Calculated properties

compound, symmetry, theory, p-type doping limit above the valence-band top [eV], n-type doping limit below the conduction-band bottom [eV]
KCuIr2S4, P-3m1, "the study of doping limits (r²SCAN, against HSE06's band edges)", 0.20, 1.67